Computed values

r2SCAN gives Ba2 O5 Pa1 Rb1 (Immm) an average volume per atom of 20 Å³ per atom.

PET-MAD-S 1.6 (machine-learned potential) predicts that Al1 Pt1 Ta1 (F4̄3m) has a lowest Γ-point phonon frequency excluding acoustic modes (imaginary reported as negative) of 173.1 1/cm, a lattice thermal conductivity (κ_xx + κ_yy + κ_zz)/3 at 300 K of 33.41 W/(m K) and an average lattice thermal conductivity of the isotopically pure crystal at 300 K of 33.66 W/(m K).

r2SCAN gives Ir1 La2 O6 (P2₁/c) a shortest Ir–O distance of 1.92 Å and a shortest La–O distance of 2.42 Å.

r2SCAN+rVV10 gives the (116) face of Cd1 Cr2 Te3 (I4̄m2) a vacuum work function of 4.9 eV.

MACE-MPA-0 (machine-learned potential) predicts that Ge1 Rh1 Ru1 Ti1 (F4̄3m) has an average volume per atom of 14 Å³ per atom.

r2SCAN predicts that Co1 Ge2 Ir1 Mg2 (Ibam) has a DOS at the Fermi level of 0.43 per eV per atom.

r2SCAN+U shifted to the HSE06 gap gives Ba2 Co1 O6 Ta1 (Immm) a refractive index n_a at 589 nm of 2.52, a RI at 589 nm (along b) of 2.47 and a refractive index for 589 nm light polarised parallel to the c-axis of 2.46.

r2SCAN gives Nb3 Ti1 (Fm3̄m) a Curie transition temperature of 170 K, a mean-field critical temperature of 204 K, a Θ_CW of 202 K and a magnon bandwidth of 320 meV.

r2SCAN+rVV10 gives Cl8 Cu2 Na1 Te1 (P1̄) a Cu-site μ_spin magnitude (incl. SOC) of 0.35 μB and a net μ_spin (SOC) of 0.99 μB per formula unit.

r2SCAN predicts that La1 P2 Zn2 (P3̄m1) has a magnitude of C_Q(Zn) of 0.774 MHz, a highest-frequency Zn NQR line of 0.232 MHz, an EFG tensor eigenvalue V_zz for P of -2.04 ×10²¹ V/m² and an electric field gradient asymmetry η at the phosphorus nucleus of 0.00.

r2SCAN predicts that the (111) face of Al3 Mg1 Si5 (P4̄3m) has a γ_surf of 0.9 J/m^2.

r2SCAN predicts that Mg5InGa4 (P4/mmm) has a DOS at the Fermi level of 0.34 per eV per atom.

r2SCAN predicts that HfRh3Zn2 (P-3m1) has a bulk modulus K of 197 GPa.

r2SCAN predicts that the (101̄1) face of Ag1 S2 Sc1 (P3̄m1) (half a layer of Ag termination above S, from the bulk band edges) has an E_vac − E_VBM of 5.7 eV.

HSE06 + SOC predicts that electrons in the conduction band of Cu2 Hg1 S4 Si1 (Pmn2₁) has a thermoelectric power at 600 K and a carrier density of 1e+18 cm⁻³ of -406 μV/K, a thermoelectric power at 600 K and a carrier density of 1e+19 cm⁻³ of -216 μV/K and a thermoelectric power at 600 K and a carrier density of 1e+20 cm⁻³ of -78 μV/K.

PBEsol+DMFT predicts that Mn2W (I4/mmm) has a calculated energy gap of 0.0 eV.